Simulation summary

Task: estimate the PBEsol+U+V (each end's U and V by linear response) result for Na2Mn(SO4)F2 (C2/c) (element: Na).
Answer: average open-circuit voltage (OCV) for full sodium removal at the PBEsol+U+V level 4.44 V